{"compound": "TmNd2Na3Te6", "space_group": "C2/m", "method": "r²SCAN+rVV10 shifted to the HSE06 gap", "RI (λ = 589 nm, ⊥ ab plane)": 2.78, "refractive index at 589 nm for light polarized along b": 3.11, "refractive index along the a axis at 589 nm": 3.11}
{"compound": "Al4CuCa2Ge2", "space_group": "I4/mmm", "method": "DFT-r2SCAN", "Ge 4p PDOS per atom integrated over occupied states": 3.6, "DOS-weighted average of E − EF over occupied Ge 4p states [eV]": -3.16}
{"compound": "SrGe2P2", "space_group": "P4_2mc", "system": "O_P, in the growth that favours it most", "method": "r²SCAN with HSE06 band edges", "formation energy for EF in the middle of the band gap [eV]": 2.28}
{"compound": "AlGa2Ir2NiV3", "space_group": "Amm2", "method": "DFT-r2SCAN", "DOS at the Fermi level (SOC included) [per eV per atom]": 0.47}